Q: What does r2SCAN meta-GGA give for MgCdZnS3 (R3m)?
A: The energy of formation is -1.14 eV per atom.